compound  symmetry  system  theory  average isomer shift relative to InSb [mm/s]
Sb₃AsSe₆  P2₁/m  121Sb Mössbauer spectrum  r²SCAN+rVV10  -6.65
Rb7Mn12Sb12  C2/m  121Sb Mössbauer spectrum  r²SCAN+rVV10  0.72
GdCuSb2  P4/nmm  121Sb Mössbauer spectrum  r2SCAN  0.19
Y2PdPtSb2  Pm  121Sb Mössbauer spectrum  r2SCAN  1.63
Sr₂Pd₃InSb₄  P-4m2  121Sb Mössbauer spectrum  r²SCAN+rVV10  0.14
Ca₂Pd₄BiSb₃  P-4m2  121Sb Mössbauer spectrum  r2SCAN  0.91
C₆H₁₈CoHgN₄Sb₂Se₅  P-1  121Sb Mössbauer spectrum  r²SCAN+rVV10  -4.40
CsRb₃Ag₂Sb₂  Pm  121Sb Mössbauer spectrum  r²SCAN+rVV10  1.04
Zr₂Ir₂BiSb  Pm  121Sb Mössbauer spectrum  r2SCAN  2.63
Ba₂Pt₄Sb₃As  P-4m2  121Sb Mössbauer spectrum  r2SCAN  0.77